Q: What does linear response in r2SCAN give for V2RuSi (Pma2) (spin-orbit: if heavy)?
A: The electron-phonon coupling constant λ is 0.43.

Task: estimate the linear response in r2SCAN result for Li3B4C4 (P2/m).
Answer: electron-phonon coupling constant λ 0.85

Q: What does linear response in r2SCAN give for CuGa3 (Immm)?
A: The electron-phonon coupling constant λ is 0.62.

Task: estimate the linear response in PBEsol result for MgNbB4 (P6/mmm).
Answer: electron-phonon coupling constant λ 0.50

Task: estimate the linear response in r2SCAN result for Ti2Nb3Cu2 (I4/mmm) (spin-orbit: if heavy).
Answer: electron-phonon coupling constant λ 0.93